We ran GGA-PBEsol on Pd2Au3In2 (C2/m) and found that its volume of the conventional unit cell is 240.4 Å³ and its number of atoms in the cell is 14.
When CsKNb2O6 (R3m) is calculated with r²SCAN, the volume of the conventional unit cell (hexagonal axes) is 423.9 Å³ and the number of formula units Z is 3.
We ran WC on Pb2ZrNbO6 (P4/mmm) and found that its volume of the conventional unit cell (10 atoms) is 137.5 Å³.
When Ba2PtAg3 (Fmmm) is calculated with r²SCAN, the volume of the conventional unit cell is 1363 Å³ and the number of atoms in the cell is 48.
When Ba2Sr7Ca3 (P2/m) is calculated with r²SCAN, the volume of the conventional unit cell is 674.8 Å³, the number of atoms in the cell is 12 and the volume per atom is 56.23 Å³.
When In3AlGaAs5 (Cm) is calculated with PET-OMat-S+D3(BJ) (machine-learned potential), the volume of the conventional unit cell is 522.4 Å³ and the number of atoms in the cell is 20.
When Ta5NbIn2 (I4/mmm) is calculated with optB88-vdW, the volume of the conventional unit cell (16 atoms) is 305.7 Å³.
When TaVO5 (P-1) is calculated with r²SCAN, the volume of the conventional unit cell is 155.1 Å³ and the number of atoms in the cell is 14.
When HoPt (Pnma) is calculated with r²SCAN, the volume of the conventional unit cell (8 atoms) is 171.7 Å³.
We ran r2SCAN+U on NaCuF2 (R-3m) and found that its volume of the conventional unit cell (hexagonal axes) is 167.0 Å³ and its number of atoms in the cell is 12.
We ran LDA on SnGe4Se4Te (R3m) and found that its volume of the conventional unit cell (hexagonal axes) is 696.3 Å³ and its number of formula units Z is 3.
When D022 TaPd3 (I4/mmm) is calculated with PET-OMat-S (machine-learned potential), the volume of the conventional unit cell (Z = 2) is 124.6 Å³.